First-principles data

CaRhGa₆ in P4/mmm by r2SCAN meta-GGA → nearest-neighbour Ga–Ga distance 2.42 Å, closest Rh–Ga contact distance 2.53 Å, closest Ca–Ga contact distance 3.22 Å
La2N2S in C2/c, at 600 K by r2SCAN meta-GGA → phonon thermal conductivity along the a axis 1.6 W/mK, κL along b 1.8 W/mK, c-axis lattice thermal conductivity 1.8 W/mK
aluminum phosphide (AlP) in Pbca, gap: HSE06, wavelength: 589, thickness: 500 by r2SCAN with independent particles and HSE06's gap, where absorption reaches 1 per μm (remark: 0.71 eV above the gap) → photon energy at α = 1 × 10⁴ cm⁻¹ 3.44 eV
Cd₂SnGeAs₄ in I4̄, at a temperature of 300 K by r2SCAN+rVV10 → ω at 50% κph accumulation (100 nm grains) 43 cm⁻¹, ω at 90% κph accumulation (100 nm grains) 109 cm⁻¹
SrPd₂Sb₂ in P4/nmm by r2SCAN meta-GGA → heat of formation -0.83 eV atom⁻¹
BeZnAsI in Pna2₁ by r2SCAN+rVV10 → heat of formation -0.33 eV atom⁻¹
OsSi₄P₄(010) slab in P1 by r2SCAN meta-GGA (remark: may be polar) → E_surf 1.46 J/m2
BaMgPt in Pnma by r2SCAN meta-GGA → density of states at the Fermi level with spin-orbit coupling 0.35 per eV per atom
LiTaIr₂ in Fm3̄m by r2SCAN meta-GGA → optical reflectivity R at 450 nm 37 %, optical reflectivity R at 550 nm 51 %, optical reflectivity R at 633 nm 63 %, optical reflectivity R at 650 nm 64 %
Sn₃GeS₆Se₂ in P3m1 by r2SCAN+rVV10 → calculated density 4.659 g cm⁻³, average nearest-neighbor distance ⟨dNN⟩ 2.563 Å, lattice parameter a 3.644 Å, c-axis length 24.15 Å, average distance from the Ge site to its 6 nearest neighbors 2.528 Å
RbNi₂CoO₆ in C2/m by r2SCAN+U → magnetic moment per atom 0.00 μB/atom
yttrium palladium borocarbide (YPd₂B₂C) in I4/mmm by r2SCAN meta-GGA (remark: without LO-TO splitting) → highest-frequency Γ mode without LO–TO splitting 1359 cm⁻¹
Ca₄ZnSe₅(112̄3) slab in R3m by r2SCAN meta-GGA → E_surf 0.46 J/m2
SrCd₂Sb₂ in P3̄m1 by r2SCAN+rVV10 → calculated band gap Eg 0.37 eV
MgAg₆Ga in P4/mmm by r2SCAN meta-GGA → absorption cross section per unit volume of a small sphere in water from 400 to 700 nm 25 μm²/μm³, absorption cross section per unit volume of a small sphere in water from 700 to 1350 nm 1.8 μm²/μm³
LaPt₂Al₂ in I4/mmm by r2SCAN meta-GGA → DOS(EF) 0.62 per eV per atom